Simulation summary

Na3FeSe3 (P21/c) / r2SCAN meta-GGA / Fe 3d electron count per atom (filled states): 6.3 / normalized first moment of the occupied Fe 3d projected density of states about the VBM: -3.65 eV / Se 4p electron count per atom (filled states): 5.1 / normalized first moment of the occupied Se 4p projected density of states about the VBM: -1.71 eV